{"compound": "Zr4BN3", "space_group": "Pm-3m, no. 221", "method": "r²SCAN", "spin polarization of the current (negative for minority spin) [%]": 0.00, "ωp,min over all directions [eV]": 5.34, "free-carrier plasma frequency along the direction where it is highest [eV]": 5.34, "bulk resistivity times mean free path, ρ0λ [10⁻¹⁶ Ω m²]": 12.5, "resistivity times electron mean free path along the axis where the product is smallest [10⁻¹⁶ Ω m²]": 12.5, "resistivity times electron mean free path along the axis where the product is largest [10⁻¹⁶ Ω m²]": 12.5}